| Formula | Space group | Method | Remark | Result |
|---|---|---|---|---|
| Ta<sub>2</sub>V<sub>4</sub>C<sub>3</sub> | #156 | r²SCAN+SOC | - | volume of the unit cell 106.6 Å³; number of atoms in the cell 9 |
| BaSr<sub>3</sub>Cd<sub>4</sub>In<sub>4</sub> | #6 | r2SCAN | - | volume of the unit cell 361.9 Å³; number of formula units Z 1 |
| MgCdO2 | P4/mmm | PBEsol | - | volume of the unit cell (4 atoms) 46.36 Å³ |
| AgAu<sub>4</sub>Sn | #216 | r2SCAN | - | volume of the unit cell 475.1 Å³; number of atoms in the cell 24; volume per atom 19.80 Å³ |
| Li2YScSe4 | R-3m | HSE06 | - | volume of the unit cell (hexagonal axes, 24 atoms) 521.5 Å³ |
| CaCo<sub>5</sub>O<sub>10</sub> | #9 | r²SCAN+U | - | volume of the unit cell (64 atoms) 746.9 Å³; volume per atom 11.67 Å³ |
| Ta<sub>4</sub>ZrVN<sub>6</sub> | #174 | HSE06 | - | volume of the unit cell (Z = 1) 133.6 Å³ |
| PbGe2Te3 | Immm | r2SCAN | - | volume of the unit cell (12 atoms) 353.3 Å³ |
| CuBiSeTe | #166 | PET-OMat-S+D3(BJ) (machine-learned potential) | - | volume of the unit cell (hexagonal axes, Z = 6) 621.2 Å³ |
| Mg<sub>2</sub>Cd<sub>3</sub>S<sub>3</sub>Se<sub>2</sub> | #160 | HSE06 | - | volume of the unit cell (hexagonal axes, 30 atoms) 772.2 Å³ |
| HgSn<sub>4</sub>Se<sub>5</sub> | #166 | PET-OMat-S (machine-learned potential) | - | volume of the unit cell (hexagonal axes, Z = 3) 813.4 Å³ |
| ZrCd<sub>2</sub> | #70 | MACE-MPA-0 (machine-learned potential) | - | volume of the unit cell (Z = 8) 535.5 Å³ |
| Ba<sub>2</sub>HfS<sub>4</sub> | #139 | PBEsol | - | volume of the unit cell (Z = 2) 374.1 Å³ |
| InAu<sub>2</sub>Bi | #1 | HSE06 | doubtful: it relaxed to a cell whose proportions differ from the given one's by over 8% | volume of the unit cell (4 atoms) 91.60 Å³; volume per atom 22.90 Å³ |
| MoPd5 | Cmmm | r²SCAN+rVV10 | - | volume of the unit cell (Z = 2) 176.6 Å³ |
| antiperovskite Sr3PbO | Pm-3m | r2SCAN | - | volume of the unit cell (5 atoms) 138.4 Å³ |
| santarosaite (copper metaborate) | - | HSEsol | - | volume of the unit cell (84 atoms) 725.8 Å³ |
| LuTe | #187 | r²SCAN+D3(BJ)-ATM | - | volume of the unit cell 54.52 Å³; number of atoms in the cell 2; volume per atom 27.26 Å³ |
| ZnBe<sub>2</sub>Pt<sub>2</sub>S<sub>5</sub> | #44 | HSEsol | - | volume of the unit cell (Z = 2) 334.8 Å³ |
| Ca<sub>24</sub>Co<sub>5</sub>TiO<sub>36</sub> | #147 | r²SCAN+U | - | volume of the unit cell (66 atoms) 802.6 Å³; volume per atom 12.16 Å³ |
| TiGeSi<sub>2</sub>O<sub>8</sub> | #156 | r2SCAN | - | volume of the unit cell 234.1 Å³; number of formula units Z 1; volume per atom 19.51 Å³ |
| Ag2Li2OI2 | I4/mmm | SevenNet-0 (machine-learned potential) | - | volume of the unit cell (14 atoms) 313.8 Å³; volume per atom 22.41 Å³ |
| CaH2F4 | Fddd | HSE06 | - | volume of the unit cell 605.7 Å³; number of formula units Z 8 |
| Y3SbAsSe | C2 | PET-OMat-S (machine-learned potential) | - | volume of the unit cell (Z = 2) 315.1 Å³ |